Formula  Symmetry  System  Theory  Remark  Result
CoFCl  #11  2D sheet, 1L  rVV10  -  surface ionization energy 6.37 eV
CrCs2O4  #62  -  DFT-r2SCAN  -  square root of the a-axis mean-square displacement of Cs at 298 K 0.147 angstrom; root-mean-square displacement of cesium atoms along b at 298 K 0.149 angstrom; u_rms,∥c(Cs, 298 K) 0.148 angstrom; square root of the a-axis mean-square displacement of Cr at 298 K 0.120 angstrom; root-mean-square displacement of chromium atoms along b at 298 K 0.123 angstrom; u_rms,∥c(Cr, 298 K) 0.121 angstrom
ordered In0.5Ga0.5BAs2  #38  -  PET-MAD-S 1.6 (machine-learned potential)  -  lowest optical-branch frequency at the BZ center (negative for an imaginary mode) 59.02 cm⁻¹
Ni3AlSi  C2/m  -  DFT-r2SCAN  -  ε″ (interband, 0.5 eV) 59; ε″ (interband, 0.75 eV) 36; ε″ (interband, 1 eV) 26; ε″ (interband, 1.25 eV) 21; ε″ (interband, 1.5 eV) 19; ε″ (interband, 2 eV) 13
Ca2SnSbN  P4/mmm  -  DFT-r2SCAN  -  real part ε1 of the complex permittivity for 633 nm light -0.05; ε2 at 633 nm 15
In5Ga2AlAs8  I-4m2  (112) surface  DFT-r2SCAN  -  surface energy σ 0.61 J/m^2
AlB12C2  #8  -  DFT-r2SCAN  -  vibrational free energy at 50 K 129 meV per atom; vibrational free energy at 100 K 129 meV per atom; vibrational free energy at 200 K 127 meV per atom; vibrational free energy at 298 K 123 meV per atom; vibrational free energy at 600 K 86 meV per atom; vibrational free energy at 1000 K -9 meV per atom
AlW2B  #194  -  DFT-r2SCAN  -  tungsten 5d density of states at the Fermi energy per eV per tungsten atom 0.94; aluminum 3p density of states at the Fermi energy per eV per aluminum atom 0.11; boron 2p density of states at the Fermi energy per eV per boron atom 0.046
orthorhombic MnGdO3  -  at T = 600 K  r2SCAN+U  -  third- to second-order force ratio F3/F2 in percent at classical thermal displacements 21; percent of heat-carrying phonon scattering due to four-phonon processes 11; wave-like tunneling share of κL in percent 20
Cu3Sb0.75As0.25S4  #121  random solid solution  DFT-r2SCAN  The semilocal gap was 0.08 eV narrower at other k-points than at the end members' valleys, so the gap is too wide by about that  ⟨dNN(Sb–S)⟩ 2.43 angstrom; ⟨dNN(As–S)⟩ 2.29 angstrom
zirconium diselenide (0001)/silver selenate (001) heterointerface  -  -  r2SCAN+rVV10 with HSE06 band edges  -  VBO (ZrSe2 − Ag2SeO4) 0.59 eV; CBO (ZrSe2 − Ag2SeO4) -0.60 eV
InAgCa  #44  -  DFT-r2SCAN  -  hyperbolic window width 0.00 eV; interband ε2 averaged over 800–2500 nm 27
(NH4)2Cd3(SO4)3(OH)2·2H2O  #36  -  r2SCAN+rVV10  -  enthalpy of formation -1.20 eV per atom
ZnPd3Ni  #15  -  r2SCAN + SOC  -  Ni orbital moment for magnetization along the b axis 0.072 Bohr magnetons
RuNbTa6  #139  -  DFT-r2SCAN  -  Vzz at the Nb nucleus -4.98 ×10²¹ V/m²; ηQ(Nb) 0.00; magnitude of the Nb quadrupole coupling constant 38.5 MHz; highest nuclear quadrupole resonance frequency of niobium 6.42 MHz; Vzz at the Ru nucleus 2.68 ×10²¹ V/m²; ηQ(Ru) 0.00
Ga4Sc  #74  -  DFT-r2SCAN  -  mean Bader atomic volume of scandium 11.8 Å^3; mean Bader atomic volume of gallium 18.5 Å^3